Computed values

We ran WC on collapsed tetragonal Fe2CaAs2 [#139] and found that its unit cell volume (Z = 2) is 159.9 Å³. When LaZn2Al2 [I4/mmm] is calculated with r²SCAN, the unit-cell volume (10 atoms) is 196.8 Å³. When Ca2Sr3Ba3Na2B6N12 [#166] is calculated with HSE06, the volume of the conventional unit cell (hexagonal axes) is 1347 Å³ and the number of atoms in the cell is 84. We ran r²SCAN on ZnBeSi2Sb3P [#1] and found that its conventional cell volume is 189.3 Å³ and its number of atoms in the cell is 8. We ran HSE12s on La4PSeS2 [#119] and found that its unit cell volume (Z = 2) is 424.4 Å³. When YCo4Ga [F-43m] is calculated with SevenNet-0 (machine-learned potential), the unit cell volume (Z = 4) is 331.5 Å³. We ran HSE12s+SOC on Sc6Se5 [#12] and found that its unit-cell volume (22 atoms) is 460.8 Å³. When GaGeS [#166] is calculated with HSE06+D3, the cell volume (hexagonal axes, Z = 6) is 388.1 Å³ and the volume per atom is 21.56 Å³. We ran PET-MAD-S 1.6 (machine-learned potential) on ZnCd2Te3 [#8] and found that its cell volume is 788.5 Å³ and its number of atoms in the cell is 24. When HfTa3N4 [P-6m2] is calculated with PBEsol, the cell volume V is 85.14 Å³, the number of formula units Z is 1 and the volume per atom is 10.64 Å³. When Fe7Co [P4/mmm] is calculated with MEAM (force field), the unit cell volume is 93.37 Å³ and the number of formula units Z is 1. We ran PET-OMAD-S (machine-learned potential) on Sn2NaAs2 [#166] and found that its conventional cell volume (hexagonal axes) is 382.1 Å³ and its number of formula units Z is 3.